Computed values

When the Zn$_{\mathrm{Cu}}^{0}$ defect in Ca$_3$Cu$_2$Sb$_4$Zn$_2$ in #164 (44-atom cell) is calculated with r2SCAN meta-GGA, the average outward relaxation of the first-neighbor shell around the defect is 0.044 Å and the greatest distance moved by any host atom is 0.070 Å.
When the V$_{\mathrm{N}}^{0}$ defect (site 2 of 7) in AsIn$_8$N$_7$ in #6 (32-atom cell) is calculated with r2SCAN meta-GGA, the average outward relaxation of the first-neighbor shell around the defect is -0.034 Å and the greatest distance moved by any host atom is 0.116 Å.
We ran r2SCAN+D3(BJ) on the V$_{\mathrm{S}}^{0}$ defect (site 4 of 6) in MoS$_6$Te$_2$W$_3$ in #156 (36-atom cell) and found that its average outward relaxation of the first-neighbor shell around the defect is -0.011 Å and its greatest distance moved by any host atom is 0.060 Å.
We ran r2SCAN meta-GGA on a neutral Na vacancy in NaAgO in Cmme (24-atom cell) and found that its average outward relaxation of the first-neighbor shell around the defect is 0.139 Å and its greatest distance moved by any host atom is 0.382 Å.
When the V$_{\mathrm{Ge}}^{0}$ defect in CGe$_3$Mo$_5$ in #193 (36-atom cell) is calculated with r2SCAN meta-GGA, the average outward relaxation of the first-neighbor shell around the defect is -0.051 Å and the greatest distance moved by any host atom is 0.124 Å.
We ran r2SCAN meta-GGA on the V$_{\mathrm{Cu}}^{0}$ defect (site 2 of 2) in BaCu$_2$Ni in #160 (32-atom cell) and found that its average outward relaxation of the first-neighbor shell around the defect is 0.006 Å and its greatest distance moved by any host atom is 0.279 Å.
We ran HSE06 hybrid DFT on the V$_{\mathrm{S}}^{0}$ defect (site 1 of 4) in CdS$_4$Zn$_3$ in #8 (32-atom cell) and found that its average outward relaxation of the first-neighbor shell around the defect is -0.152 Å and its greatest distance moved by any host atom is 0.766 Å.
We ran r2SCAN meta-GGA on the V$_{\mathrm{Co}}^{0}$ defect in AuCoNa$_2$O$_4$ in #38 (32-atom cell) (remark: not the ground state) and found that its average outward relaxation of the first-neighbor shell around the defect is 0.351 Å and its greatest distance moved by any host atom is 0.381 Å.
When the V$_{\mathrm{Cd}}^{0}$ defect (site 1 of 2) in AlBiCd$_2$O$_6$ in #146 (40-atom cell) is calculated with r2SCAN meta-GGA, the average outward relaxation of the first-neighbor shell around the defect is 0.065 Å and the greatest distance moved by any host atom is 0.166 Å.
We ran r2SCAN meta-GGA on the V$_{\mathrm{Zn}}^{0}$ defect in F$_6$SrZn$_2$ in #12 (36-atom cell) and found that its average outward relaxation of the first-neighbor shell around the defect is 0.267 Å and its greatest distance moved by any host atom is 0.931 Å.
We ran r2SCAN meta-GGA on a neutral Pb vacancy in Pb2CdS3 in Immm (30-atom cell) and found that its average outward relaxation of the first-neighbor shell around the defect is 0.120 Å and its greatest distance moved by any host atom is 0.282 Å.
We ran r2SCAN meta-GGA on the V$_{\mathrm{Pb}}^{0}$ defect (next to 3 S) in Pb$_5$S$_5$TeZn in #1 (24-atom cell) and found that its average outward relaxation of the first-neighbor shell around the defect is 0.186 Å and its greatest distance moved by any host atom is 0.415 Å.
We ran r2SCAN meta-GGA on the V$_{\mathrm{Al}}^{0}$ defect (site 1 of 3) in Ag$_3$Al$_4$AuSr$_2$ in #115 (30-atom cell) and found that its average outward relaxation of the first-neighbor shell around the defect is -0.018 Å and its greatest distance moved by any host atom is 0.209 Å.
We ran r2SCAN meta-GGA on the Pd$_{\mathrm{Cu}}^{0}$ defect in CuF$_5$PdRb in #74 (32-atom cell) and found that its average outward relaxation of the first-neighbor shell around the defect is 0.127 Å and its greatest distance moved by any host atom is 0.237 Å.
We ran r2SCAN meta-GGA on V_O^{0} (next to 1 Nb and 2 Ti) in orthorhombic Ti2NbHfO8 in Immm (36-atom cell) and found that its average outward relaxation of the first-neighbor shell around the defect is -0.095 Å and its greatest distance moved by any host atom is 0.437 Å.
We ran r2SCAN meta-GGA on the Fe$_{\mathrm{Sn}}^{0}$ defect in FeO$_4$SnZn in #74 (28-atom cell) and found that its average outward relaxation of the first-neighbor shell around the defect is 0.047 Å and its greatest distance moved by any host atom is 0.149 Å.
When the V$_{\mathrm{Al}}^{0}$ defect (6-fold site) in Al$_5$SnSr$_5$ in #187 (44-atom cell) is calculated with r2SCAN meta-GGA, the average outward relaxation of the first-neighbor shell around the defect is 0.008 Å and the greatest distance moved by any host atom is 0.367 Å.
When the V$_{\mathrm{C}}^{0}$ defect (site 2 of 2) in C$_4$OTi$_5$ in #166 (40-atom cell) is calculated with r2SCAN meta-GGA, the average outward relaxation of the first-neighbor shell around the defect is 0.089 Å and the greatest distance moved by any host atom is 0.098 Å.
When a neutral Al vacancy (8-fold site) in PtCu2Al2 in P3m1 (30-atom cell) is calculated with r2SCAN meta-GGA, the average outward relaxation of the first-neighbor shell around the defect is -0.283 Å and the greatest distance moved by any host atom is 2.217 Å.
When the V$_{\mathrm{Ag}}^{0}$ defect in AgBaGaMg in #160 (32-atom cell) is calculated with r2SCAN meta-GGA, the average outward relaxation of the first-neighbor shell around the defect is -0.018 Å and the greatest distance moved by any host atom is 0.209 Å.